## Na2FeO3 [C2]
r2SCAN results
remark: the magnetic order is undecided
total magnetic moment: 0.00 μB/formula unit

## La₂Ge₂VN₅ [Amm2, orthorhombic]
r2SCAN results
total magnetic moment per formula unit: 0.00 μB

## NiPt₆Mn [P4/mmm, tetragonal]
LDA results
remark: other calculations of this phase find no net moment
total magnetic moment: 4.44 μB per formula unit

## Pb3O2Se [Cm]
r2SCAN results
total magnetic moment per formula unit: 0.00 μB

## Mn₃PdPt₂ [P3m1, trigonal]
r²SCAN+rVV10 results
remark: not the ground state
magnetic moment per formula unit: 12.90 μB

## LaCr2B6 [Immm]
PBE results
magnetic moment: 0.00 μB per formula unit

## HgSr₂F₆ [Immm, orthorhombic]
r2SCAN results
magnetic moment per formula unit: 0.00 μB

## C15 Mn₂Zr
PBEsol results
remark: doubtful
magnetic moment: 1.39 μB/formula unit

## Gd₂SbO₂ [I4/mmm, tetragonal]
PBEsol+SOC results
remark: other calculations of this phase find no net moment
total spin moment: 13.87 μB per formula unit

## AlCuSeS [I2₁2₁2₁, orthorhombic]
B3LYP results
magnetic moment: 0.00 μB per formula unit

## VCu3 [Pm-3m]
LDA (VWN) results
remark: another spin order may be lower
total spin moment per formula unit: 2.90 μB

## TiLi₄GeO₆ [C2/m, monoclinic]
r2SCAN results
magnetic moment: 0.00 μB/formula unit

## Zr₂MgO₅ [Cmcm, orthorhombic]
r2SCAN results
net moment per formula unit: 0.00 μB

## MnK₂F₄ [I4/mmm, tetragonal]
r²SCAN+U results
total magnetic moment per formula unit: 0.00 μB

## AgY₄Li₃Se₈ [R3̄m, rhombohedral]
r2SCAN results
magnetic moment: 0.00 μB per formula unit

## SnFe₂Si [P6̄m2, hexagonal]
PBE results
remark: another spin order may be lower
magnetic moment per formula unit: 2.86 μB

## Eu2ZrNb2O10 [C2/c]
r2SCAN results
remark: the magnetic order is undecided
magnetic moment: 12.0 μB/formula unit

## Co2Pd2Ni5 [C2/m]
HSE06 results
magnetic moment: 8.89 μB per formula unit

## PdCo [P6̄m2, hexagonal]
r2SCAN results
net magnetic moment: 2.31 μB/formula unit

## InNa₇Cl₈ [P4/mmm, tetragonal]
r²SCAN+rVV10 results
total spin moment: 0.00 μB/formula unit

## RbTl2Cr3Se6 [C2/m]
r2SCAN results
magnetic moment: 9.0 μB per formula unit

## pyrite-type RhTe₂
r²SCAN+rVV10 results
magnetic moment: 0.00 μB per formula unit

## Y₃Ge₆N₁₁ [P4bm, tetragonal]
HSE06 results
total magnetic moment: 0.00 μB/formula unit

## FeCo [C2/m, monoclinic]
PBEsol results
total magnetic moment: 0.63 μB per formula unit